Formula  Symmetry  System  Method  Remark  Surface ionization energy [eV]
HfSnPtS6  P312  sheet, 4 layers  DFT (LDA)  doubtful: the cell may not be fully relaxed  6.58
tetragonal Ba4GaAl5MoO16(1 1 2) surface  #119  -  DFT-PBEsol  -  4.74
orthorhombic CsAgBr2(0 2 1) surface  #63  Cs termination above Br, from the bulk band edges  r2SCAN+rVV10  -  5.33
CaSn4Te5  I4/mmm  (001) surface, ending in SnTe over SnTe and CaTe, from the bulk band edges  r2SCAN+rVV10  -  3.92
orthorhombic Ga2TaSbO8(0 1 0) surface  #65  2 O termination above Ga2TaSbO4, from the bulk band edges  DFT-r2SCAN  -  7.67
BaPdO3  P63mc  (10-10) surface, 9.8 Å film  DFT (LDA)  -  3.65
triclinic BaTi6O13(1 1 1) surface  #2  O termination above 2 O and Ti, from the bulk band edges  DFT-r2SCAN  -  7.12
Li2LaAlTe4  I-42m  (100) surface  r2SCAN+rVV10  -  6.19
monoclinic PbSnS2(0 1 0) surface  #12  8.2 Å film  DFT-r2SCAN  -  4.84
rhombohedral La2NiMnO6(11-20) surface  #148  O termination above O and O, from the bulk band edges  r2SCAN+U  -  6.05
tetragonal Zn2GeSiP4(1 1 0) surface  #82  ZnGeP2 termination above ZnSiP2, from the bulk band edges  DFT-HSE06  -  5.78
HgBeS2  Pna21  (100) surface, ending in S over Hg, from the bulk band edges  DFT-r2SCAN  -  6.20
Cu3VTeS3  R3m  (10-11) surface, ending in half a plane of Cu over 2 S, from the bulk band edges  DFT-HSE06  -  4.84
Sr2Cu(AsO4)2  C2/m  (001) surface, ending in O over O and Sr, from the bulk band edges  DFT-HSE06  -  7.58
trigonal Ca3Cu2Zn2P4(10-11) surface  #164  Ca (out of CaP) termination above Cu, P (out of CaP) and P, from the bulk band edges  DFT-r2SCAN  -  2.29
orthorhombic SrSc2O4(1 0 0) surface  #63  SrSc2O4 termination above SrSc2O4, from the bulk band edges  DFT-r2SCAN  -  5.39
monoclinic Ag2SiS3(0 0 1) surface  #14  -  DFT-r2SCAN  -  5.72
monoclinic YTaO4(0 1 0) surface  #14  O termination above O and YTa, from the bulk band edges  DFT-r2SCAN  -  7.58
Rb3Cr(OH)6  R-3c  (01-12) surface, ending in half a plane of Rb over H, from the bulk band edges  r2SCAN+U  -  3.24
orthorhombic BiInTe(1 0 0) surface  #62  InTe termination above Bi, from the bulk band edges  r2SCAN+rVV10  -  5.32
Lu2ZnO4  C2/m  (100) surface, ending in O over O and Lu, from the bulk band edges  DFT-HSE06  -  7.37
Pt3V2S8  Pbam  (100) surface, ending in S over Pt, S, S, V and S, from the bulk band edges  DFT-r2SCAN  -  5.38
tetragonal AgHg2AlTe4(1 1 0) surface  #121  Te termination above 2 Hg, from the bulk band edges  r2SCAN+rVV10  -  5.31
hexagonal Sr4OCl6(11-20) surface  #186  Cl (out of SrCl2) termination above SrCl (out of SrCl2) and Sr2OCl2, from the bulk band edges  r2SCAN+rVV10  -  6.70
Rb3Mn2Cl7  I4/mmm  (112) surface, ending in half a plane of Cl over Cl, Rb, half a plane of Cl and Mn, from the bulk band edges  r2SCAN+U+rVV10  -  7.02
orthorhombic Pb5Se2Te3(1 0 0) surface  #71  8.9 Å film  HISS  doubtful: the cells may differ in a second way, such as a distortion that only some of them made, so their differences needn't come from the stated change  5.10
trigonal CdZnSe2(10-10) surface  #156  ZnSe termination above CdSe, from the bulk band edges  r2SCAN+rVV10  -  5.99
orthorhombic HfZr2TiO8(1 0 0) surface  #44  10.1 Å film  SOGGA  doubtful: a label or description may not fit the structure that was computed  6.72
tetragonal Rb2TeO2F4(1 0 1) surface  #87  15.3 Å film  HISS+SOC  -  8.36
triclinic AuGaTe3(0 1 0) surface  #2  19.2 Å film  mBEEF  -  4.92
trigonal Ca3Cu2Zn2As4(10-11) surface  #164  Ca (out of CaAs) termination above Cu, As (out of CaAs) and As, from the bulk band edges  DFT-r2SCAN  -  2.36
tetragonal Cs3CdCl5(1 1 0) surface  #140  Cs2Cl2 termination above CsCl2, from the bulk band edges  r2SCAN+rVV10  -  6.30